Within MACE-MPA-0 (machine-learned potential), NbMnIrNi (Pmmm, No. 47) is found to have a unit cell volume (Z = 1) of 55.80 Å³. Within r2SCAN+U+rVV10, MnBr2 (R3m) is found to have a unit cell volume (hexagonal axes) of 3990 Å³ and a number of formula units Z of 48. K2NiF4-type Sr2ZrO4 was studied in PET-MAD-S 1.6 (machine-learned potential), where its unit cell volume equals 216.5 Å³, its number of formula units Z equals 2 and its volume per atom equals 15.47 Å³. GeSiCSn (P3m1, No. 156) was studied in PBE, where its unit cell volume (4 atoms) equals 76.03 Å³. LuHfC (P3m1) was studied in r2SCAN, where its unit cell volume equals 108.0 Å³, its number of formula units Z equals 2 and its volume per atom equals 18.00 Å³. Within r2SCAN, CsTl4I5 (Immm, No. 71) is found to have a unit cell volume (20 atoms) of 934.3 Å³. Within PBEsol, ZnSc2SnN4 (I-4, No. 82) is found to have a unit cell volume (Z = 2) of 220.7 Å³. Within r2SCAN+rVV10, monoclinic TaTe2 (C2/m, No. 12) is found to have a unit cell volume (Z = 6) of 480.6 Å³. Sc6As3TeSe2 (C2/m) was studied in TM, where its unit cell volume equals 503.4 Å³ and its number of atoms in the cell equals 24. AuAg2Pd3 (Amm2, No. 38) was studied in WC, where its unit cell volume (Z = 2) equals 189.3 Å³. Th2IrN2 (I4/mmm, No. 139) was studied in r2SCAN, where its unit cell volume (10 atoms) equals 195.9 Å³. Within PET-OMAD-S (machine-learned potential), Pd2AuAgCu2Sn2 (Pm, No. 6) is found to have a unit cell volume (8 atoms) of 128.0 Å³. Within r2SCAN, Mo4Ir5Ge (Cmcm, No. 63) is found to have a unit cell volume of 590.0 Å³ and a number of atoms in the cell of 40. Within r2SCAN, Rh2Sb (Fm-3m) is found to have a unit cell volume of 215.6 Å³ and a number of atoms in the cell of 12. Sc3RhGaAl2SnGe (Pm) was studied in r2SCAN, where its unit cell volume equals 164.6 Å³, its number of atoms in the cell equals 9 and its volume per atom equals 18.29 Å³. NiPdSi2 (Pmc21, No. 26) was studied in PBEsol, where its unit cell volume equals 105.4 Å³, its number of formula units Z equals 2 and its volume per atom equals 13.17 Å³. Within r2SCAN+rVV10, BiMgO2Br (P4mm) is found to have a unit cell volume of 94.60 Å³ and a number of formula units Z of 1. Within rev-vdW-DF2, ordered In0.5Ga0.5S0.5Se0.5 (Cm, No. 8) is found to have a unit cell volume (8 atoms) of 189.3 Å³. Within PET-OMat-S (machine-learned potential), RuZn2Cu4 (R3m) is found to have a unit cell volume (hexagonal axes) of 271.6 Å³, a number of formula units Z of 3 and a volume per atom of 12.94 Å³. Within PBEsol, Cd2Ga2Sn3 (P1, No. 1) is found to have a unit cell volume (7 atoms) of 165.1 Å³. Hf5Ge3N (P63/mcm, No. 193) was studied in r2SCAN, where its unit cell volume equals 300.1 Å³ and its number of atoms in the cell equals 18. Within r2SCAN, ScYTl2Te3S (Pm, No. 6) is found to have a unit cell volume of 251.3 Å³, a number of atoms in the cell of 8 and a volume per atom of 31.41 Å³. Within r2SCAN, Bi2S6O21 (P-1) is found to have a unit cell volume (58 atoms) of 783.0 Å³ and a volume per atom of 13.50 Å³. YW4B (Cmcm, No. 63) was studied in r2SCAN, where its unit cell volume (Z = 4) equals 395.3 Å³.